Simulation summary

## Nb2IrSi2 (P4/mbm)
DFT (r2SCAN) results
Nb 4d orbital occupancy per atom: 4.4
normalized first moment of the occupied Nb 4d projected density of states about E<sub>F</sub>: -2.84 eV
Ir 5d orbital occupancy per atom: 8.0
normalized first moment of the occupied Ir 5d projected density of states about E<sub>F</sub>: -3.97 eV
Si 3p orbital occupancy per atom: 2.8
normalized first moment of the occupied Si 3p projected density of states about E<sub>F</sub>: -4.75 eV

## PaHg<sub>3</sub>S<sub>2</sub>Cl<sub>6</sub> (No. 12)
r2SCAN+rVV10 results
Hg 5d orbital occupancy per atom: 9.9
normalized first moment of the occupied Hg 5d projected density of states about E<sub>F</sub>: -7.84 eV
Pa 6d orbital occupancy per atom: 2.2
S 3p orbital occupancy per atom: 4.7

## TaTi<sub>5</sub>C<sub>5</sub> (No. 12)
DFT (r2SCAN) results
Ti 3d orbital occupancy per atom: 2.8
normalized first moment of the occupied Ti 3d projected density of states about E<sub>F</sub>: -2.93 eV
Ta 5d orbital occupancy per atom: 3.7
C 2p orbital occupancy per atom: 3.4
normalized first moment of the occupied C 2p projected density of states about E<sub>F</sub>: -3.66 eV

## C4H6ClN3Zn (P21/c)
r2SCAN+rVV10 results
Zn 3d orbital occupancy per atom: 10
band center ε_3d − E<sub>VBM</sub> of occupied Zn states: -4.75 eV
C 2p orbital occupancy per atom: 2.7
band center ε_2p − E<sub>VBM</sub> of occupied C states: -4.53 eV
N 2p orbital occupancy per atom: 3.6
band center ε_2p − E<sub>VBM</sub> of occupied N states: -4.31 eV

## La3PdAg (P-1)
DFT (r2SCAN) results
Ag 4d orbital occupancy per atom: 9.7
normalized first moment of the occupied Ag 4d projected density of states about E<sub>F</sub>: -4.95 eV

## dichromium pentoxide (No. 19)
r2SCAN+U results
Cr 3d orbital occupancy per atom: 3.9
band center ε_3d − E<sub>VBM</sub> of occupied Cr states: -3.99 eV
O 2p orbital occupancy per atom: 4.7
band center ε_2p − E<sub>VBM</sub> of occupied O states: -3.25 eV

## C12H16Fe2N4O2S2 (Cc)
r2SCAN+rVV10 results
C 2p orbital occupancy per atom: 2.7
band center ε_2p − E<sub>VBM</sub> of occupied C states: -5.91 eV
O 2p orbital occupancy per atom: 4.5
band center ε_2p − E<sub>VBM</sub> of occupied O states: -6.41 eV
S 3p orbital occupancy per atom: 4.2
band center ε_3p − E<sub>VBM</sub> of occupied S states: -3.02 eV

## InZnPdTi (No. 216)
DFT (r2SCAN) results
In 5s orbital occupancy per atom: 1.2
normalized first moment of the occupied In 5s projected density of states about E<sub>F</sub>: -7.11 eV
In 5p orbital occupancy per atom: 2.9
normalized first moment of the occupied In 5p projected density of states about E<sub>F</sub>: -3.68 eV

## Rb<sub>6</sub>Br<sub>5</sub> (No. 12)
r2SCAN+rVV10 results
Rb 4p orbital occupancy per atom: 6.0
normalized first moment of the occupied Rb 4p projected density of states about E<sub>F</sub>: -13.09 eV
Br 4p orbital occupancy per atom: 5.8
normalized first moment of the occupied Br 4p projected density of states about E<sub>F</sub>: -4.70 eV

## Ga<sub>4</sub>PtIr (No. 141)
DFT (r2SCAN) results
Ga 4p orbital occupancy per atom: 1.9
normalized first moment of the occupied Ga 4p projected density of states about E<sub>F</sub>: -4.11 eV

## Y6Bi3Sb2Se (C2/m)
r2SCAN+rVV10 results
Y 4d orbital occupancy per atom: 2.0
Bi 6s orbital occupancy per atom: 1.6
normalized first moment of the occupied Bi 6s projected density of states about E<sub>F</sub>: -11.21 eV
Bi 6p orbital occupancy per atom: 3.9
normalized first moment of the occupied Bi 6p projected density of states about E<sub>F</sub>: -2.63 eV
Sb 5s orbital occupancy per atom: 1.5

## SnSc<sub>5</sub>S<sub>4</sub> (No. 87)
DFT (r2SCAN) results
Sc 3d orbital occupancy per atom: 1.9
normalized first moment of the occupied Sc 3d projected density of states about E<sub>F</sub>: -3.31 eV
Sn 5s orbital occupancy per atom: 1.4
normalized first moment of the occupied Sn 5s projected density of states about E<sub>F</sub>: -8.10 eV
Sn 5p orbital occupancy per atom: 3.4
normalized first moment of the occupied Sn 5p projected density of states about E<sub>F</sub>: -2.30 eV

## Cs2YbBrCl3 (I4mm)
r2SCAN+rVV10 results
Br 4p orbital occupancy per atom: 5.6
band center ε_4p − E<sub>VBM</sub> of occupied Br states: -4.93 eV
Cl 3p orbital occupancy per atom: 5.6
band center ε_3p − E<sub>VBM</sub> of occupied Cl states: -5.92 eV

## Ni2RhBi4 (C2/m)
DFT (r2SCAN) results
Bi 6p orbital occupancy per atom: 3.2
normalized first moment of the occupied Bi 6p projected density of states about E<sub>F</sub>: -3.21 eV

## Pr(HPO<sub>3</sub>)(H<sub>2</sub>PO<sub>2</sub>)·2H<sub>2</sub>O (No. 19)
r2SCAN+rVV10 results
Pr 5d orbital occupancy per atom: 1.1
band center ε_5d − E<sub>VBM</sub> of occupied Pr states: -3.13 eV
H 1s orbital occupancy per atom: 0.7
band center ε_1s − E<sub>VBM</sub> of occupied H states: -4.76 eV
P 3p orbital occupancy per atom: 1.7
band center ε_3p − E<sub>VBM</sub> of occupied P states: -4.89 eV

## RbSbBrF3 (P-1)
DFT (r2SCAN) results
Rb 4p orbital occupancy per atom: 6.0
band center ε_4p − E<sub>VBM</sub> of occupied Rb states: -8.85 eV
Sb 5s orbital occupancy per atom: 1.7
band center ε_5s − E<sub>VBM</sub> of occupied Sb states: -6.09 eV
Sb 5p orbital occupancy per atom: 1.3
band center ε_5p − E<sub>VBM</sub> of occupied Sb states: -4.00 eV